Calculations on K2NiF4-type Sr2CrO4 (double counting: following, bands: pbesol, kelvin: 600) with PBEsol+DMFT at 600 K yield a minimum of the magnetic-ion character at the VBM and at the CBM (DMFT, 0 if gapless or if the gap is set by a wide band) of 0.00 %.
Calculations on Mg4Ti3VN8 (P63/mmc) (j: 0.2, double counting: following, bands: pbesol, kelvin: 600) with PBEsol+DMFT at 600 K with J = 0.2 eV yield a minimum of the magnetic-ion character at the VBM and at the CBM (DMFT, 0 if gapless or if the gap is set by a wide band) of 0.00 %.
With PBEsol+DMFT at 600 K with a fixed double counting, we obtain for δ-niobium mononitride a minimum of the magnetic-ion character at the VBM and at the CBM (DMFT, 0 if gapless or if the gap is set by a wide band) of 0.00 %.
With PBEsol+DMFT at 600 K with a fixed double counting, we obtain for ScCrC2 (P63/mmc) (double counting: fixed, bands: pbesol, kelvin: 600) a minimum of the magnetic-ion character at the VBM and at the CBM (DMFT, 0 if gapless or if the gap is set by a wide band) of 0.00 %.
Calculations on spinel cadmium manganite with PBEsol+DMFT at 600 K yield a minimum of the magnetic-ion character at the VBM and at the CBM (DMFT, 0 if gapless or if the gap is set by a wide band) of 62 % and a mean persistent Mn moment (DMFT) of 3.91 Bohr magnetons.
With r2SCAN+DMFT at 600 K with a fixed double counting, we obtain for Sr3LaFe4Zn4As8 (P4mm) (double counting: fixed, bands: r2scan, kelvin: 600) a minimum of the magnetic-ion character at the VBM and at the CBM (DMFT, 0 if gapless or if the gap is set by a wide band) of 0.00 %.
Calculations on Lu2Rh3Al9 (Cmcm) with PBEsol+DMFT at 600 K with a fixed double counting yield a minimum of the magnetic-ion character at the VBM and at the CBM (DMFT, 0 if gapless or if the gap is set by a wide band) of 0.00 %.
With PBEsol+DMFT at 600 K, we obtain for MgFeV4O12 (P2/m) (double counting: following, bands: pbesol, kelvin: 600) a minimum of the magnetic-ion character at the VBM and at the CBM (DMFT, 0 if gapless or if the gap is set by a wide band) of 4 %.